Simulation summary

[HSE] Y6AgGe2S14 (space group P1): calculated band gap = 0.80 eV
[HSE] Tl2InBr3 (space group R-3c): calculated band gap = 1.81 eV
[r²SCAN+D3(BJ)] PdAu2Zn2 (space group R-3m), (0001) in-plane biaxial strain of -1.5%: calculated band gap = 0.00 eV
[HSE] (AlxCo1−x)2O3 (x = 0.625) (space group R-3c), random mixed crystal: calculated band gap = 4.11 eV
[r²SCAN] Cu3(P2O7)2 (space group P-1): calculated band gap = 0.36 eV
[rev-vdW-DF2] Te2Se (space group R3m), (0001) plane strained biaxially by +2.4%, remaining dimensions unchanged: calculated band gap = 0.22 eV
[GGA-PBEsol] CsTlCd2Sb2 (space group P-3m1): calculated band gap = 0.00 eV
[HSE] Sr3W2O9 (space group R-3c): calculated band gap = 4.94 eV
[HSE] AgIrS2 (space group R-3m): calculated band gap = 1.84 eV
[G0W0 with spin-orbit coupling] Sc3InS6 (space group R3): calculated band gap = 2.73 eV
[HSE] Ag5V12O32 (space group Cm): calculated band gap = 0.00 eV
[B3PW91] C10H4Cl2N4S4 (space group P21/c): calculated band gap = 2.64 eV